DFT results

compound & space group & functional & result \\
\hline
Ca2 O7 V2 & No. 2 & r2SCAN & maximum zone-center phonon frequency without the nonanalytic correction 945 1/cm; dS/dΩ of the strongest Raman line within 120–400 cm⁻¹ 107.2 10⁻⁹ per cm and steradian; peak area of the strongest Raman mode in the 120–400 cm⁻¹ region normalized to the area of the entire spectrum 9 %; Raman efficiency summed over all non-longitudinal modes between 120 and 400 cm⁻¹ 482.3 10⁻⁹ per cm and steradian \\
Al1 N2 Ti1 & No. 129 & r2SCAN+rVV10 & maximum zone-center phonon frequency without the nonanalytic correction 737 1/cm \\